First-principles data

r2SCAN predicts that hexagonal YRhAl (#189) has an imaginary part of the interband dielectric function at 0.5 eV of 76, an imaginary part of the interband dielectric function at 0.75 eV of 63, an imaginary part of the interband dielectric function at 1 eV of 37, an imaginary part of the interband dielectric function at 1.25 eV of 32, an imaginary part of the interband dielectric function at 1.5 eV of 21 and an imaginary part of the interband dielectric function at 2 eV of 15.

r2SCAN+rVV10 predicts that WTeSe (C2/m) has an imaginary part of the interband dielectric function at 0.5 eV of 8.4, an imaginary part of the interband dielectric function at 0.75 eV of 16, an imaginary part of the interband dielectric function at 1 eV of 10, an imaginary part of the interband dielectric function at 1.25 eV of 7.8, an imaginary part of the interband dielectric function at 1.5 eV of 6.0 and an imaginary part of the interband dielectric function at 2 eV of 7.1.

r2SCAN gives orthorhombic Pd3CuAg2 (#65) an imaginary part of the interband dielectric function at 0.5 eV of 8.4, an imaginary part of the interband dielectric function at 0.75 eV of 15, an imaginary part of the interband dielectric function at 1 eV of 20, an imaginary part of the interband dielectric function at 1.25 eV of 19, an imaginary part of the interband dielectric function at 1.5 eV of 18 and an imaginary part of the interband dielectric function at 2 eV of 14.

r2SCAN gives hexagonal Sc3Ru3Ge2As (#189) an imaginary part of the interband dielectric function at 0.5 eV of 7.8, an imaginary part of the interband dielectric function at 0.75 eV of 7.3, an imaginary part of the interband dielectric function at 1 eV of 14, an imaginary part of the interband dielectric function at 1.25 eV of 18, an imaginary part of the interband dielectric function at 1.5 eV of 20 and an imaginary part of the interband dielectric function at 2 eV of 19.

r2SCAN predicts that YZn11Al (C2/m) has an imaginary part of the interband dielectric function at 3 eV of 18 and an imaginary part of the interband dielectric function at 5 eV of 4.4.

r2SCAN predicts that trigonal U2N2S (#164) has an imaginary part of the interband dielectric function at 3 eV of 4.7 and an imaginary part of the interband dielectric function at 5 eV of 7.0.

r2SCAN predicts that ZrCu (Pnma) has an imaginary part of the interband dielectric function at 0.5 eV of 92, an imaginary part of the interband dielectric function at 0.75 eV of 47, an imaginary part of the interband dielectric function at 1 eV of 36, an imaginary part of the interband dielectric function at 1.25 eV of 29, an imaginary part of the interband dielectric function at 1.5 eV of 28 and an imaginary part of the interband dielectric function at 2 eV of 19.

r2SCAN predicts that orthorhombic Pd8In2S (#71) has an imaginary part of the interband dielectric function at 0.5 eV of 59, an imaginary part of the interband dielectric function at 0.75 eV of 36, an imaginary part of the interband dielectric function at 1 eV of 29, an imaginary part of the interband dielectric function at 1.25 eV of 28, an imaginary part of the interband dielectric function at 1.5 eV of 24 and an imaginary part of the interband dielectric function at 2 eV of 20.

r2SCAN gives tetragonal MnNi3Ga2 (#123) an imaginary part of the interband dielectric function at 3 eV of 9.9 and an imaginary part of the interband dielectric function at 5 eV of 8.7.

r2SCAN gives orthorhombic Sc3CuZn2 (#65) an imaginary part of the interband dielectric function at 3 eV of 11 and an imaginary part of the interband dielectric function at 5 eV of 8.6.

r2SCAN predicts that triclinic Ti2Nb6Mo (#2) has an imaginary part of the interband dielectric function at 0.5 eV of 183, an imaginary part of the interband dielectric function at 0.75 eV of 81, an imaginary part of the interband dielectric function at 1 eV of 40, an imaginary part of the interband dielectric function at 1.25 eV of 25, an imaginary part of the interband dielectric function at 1.5 eV of 19 and an imaginary part of the interband dielectric function at 2 eV of 18.

r2SCAN predicts that orthorhombic La4GaCBi (#63) has an imaginary part of the interband dielectric function at 0.5 eV of 33, an imaginary part of the interband dielectric function at 0.75 eV of 28, an imaginary part of the interband dielectric function at 1 eV of 20, an imaginary part of the interband dielectric function at 1.25 eV of 19, an imaginary part of the interband dielectric function at 1.5 eV of 15 and an imaginary part of the interband dielectric function at 2 eV of 15.

r2SCAN gives tetragonal Au2HfIn (#123) an imaginary part of the interband dielectric function at 3 eV of 16 and an imaginary part of the interband dielectric function at 5 eV of 7.3.

r2SCAN gives Ca2AgGe2Si (Fmmm) an imaginary part of the interband dielectric function at 0.5 eV of 13, an imaginary part of the interband dielectric function at 0.75 eV of 20, an imaginary part of the interband dielectric function at 1 eV of 17, an imaginary part of the interband dielectric function at 1.25 eV of 11, an imaginary part of the interband dielectric function at 1.5 eV of 7.7 and an imaginary part of the interband dielectric function at 2 eV of 14.

r2SCAN predicts that TaVRh (Amm2) has an imaginary part of the interband dielectric function at 3 eV of 22 and an imaginary part of the interband dielectric function at 5 eV of 13.

r2SCAN gives Sc4In3Sn (Pmm2) an imaginary part of the interband dielectric function at 3 eV of 8.5 and an imaginary part of the interband dielectric function at 5 eV of 14.